SmCu3Fe4O12 in Im-3 was studied in r2SCAN+U, where its total magnetization excluding 4f moments equals 0.00 μB per formula unit. Within DFT (r2SCAN), orthorhombic CoTmGe in Pnma, orthorhombic is found to have a total magnetization excluding 4f moments of 0.00 μB per formula unit.